DFT results

compound & symmetry & system & functional & result & lab value \\
\hline
ZrNb2N3 & P-6m2, hexagonal & - & HSEsol & density of states within about 0.4 eV of the Fermi level 0.223 states/eV per atom & - \\
BiNi2SnO6 & R3 & - & r2SCAN+U & mean Bader basin volume (Bi) 15.4 Å³; mean Bader basin volume (Ni) 8.9 Å³; mean Bader basin volume (Sn) 10.6 Å³; mean Bader basin volume (O) 12.2 Å³ & - \\
Sc2Zn16Sn & R3m, rhombohedral & - & r2SCAN & theoretical band gap 0.00 eV & - \\
corundum-type V2O3 (10-11) & R-3c, rhombohedral & 6.0 Å film & PBEsol+SOC & work function 4.04 eV & V2O3 (R-3c): work function = 4.9 eV (average for clean surface) \\
Nb2Se9 & P-1 & - & r2SCAN+rVV10 & formation energy -0.59 eV/atom & - \\
Zr3Se (110) & P42/n, tetragonal & outermost layer Zr, subsurface Zr and ZrSe & r2SCAN & outer atoms move out from slab middle (Zr) -0.21 Å & - \\
Sc2BiAs & R-3m, rhombohedral & - & PBEsol & volume 22.8 Å³/atom & - \\
YPd4In2Al & R-3m & - & r2SCAN & formation energy -0.76 eV/atom & - \\
BaSrAl4 & Imm2, orthorhombic & - & PBEsol & volume 25.3 Å³/atom & - \\
Mg2InVN4 & Pmn21, orthorhombic & - & r2SCAN & hole mass (along a) 1.1 m_e; hole mass (along c) 3.1 m_e; hole mass (along b) 3.4 m_e & - \\
Y3Pt12Ga & P4/mmm, tetragonal & - & r2SCAN & electrons per atom (filled shells, Ga 4p) 2.1; band centre from the Fermi level (filled shells, Ga 4p) -4.99 eV & - \\
MgHf2Rh4Zn (01-18) & R-3m, rhombohedral & outermost layer MgHf2Rh4Zn, subsurface MgHf2Rh4Zn & r2SCAN & tensile surface stress averaged over directions 2.7 N/m & - \\